Task: estimate the r2SCAN shifted to the HSE06 gap result for LiBaLaS3 [Pnma].
Answer: calculated onset energy in excess of the band gap Eg 0.52 eV, direct absorption onset at α = 10 μm⁻¹ 3.82 eV, direct contribution to the absorption coefficient at 589 nm 0.00 per μm and ideal solar cell efficiency for a 0.5 μm thick absorber with direct absorption only 2.8 %

Q: What does r2SCAN+rVV10 shifted to the HSE06 gap give for Fr2TaAt6 [I4/mmm]?
A: The calculated onset energy in excess of the band gap Eg is 1.21 eV, the direct absorption onset at α = 10 μm⁻¹ is 2.38 eV, the direct contribution to the absorption coefficient at 589 nm is 0.59 per μm and the ideal solar cell efficiency for a 0.5 μm thick absorber with direct absorption only is 9.5 %.